Computed values

When BaHBrCl (space group Pm) (under 4 GPa pressure) is calculated with DFT-HSE06, the maximum first-shell Br–neighbour separation r_max is 3.716 Å and the relative volume change is -10.68 %.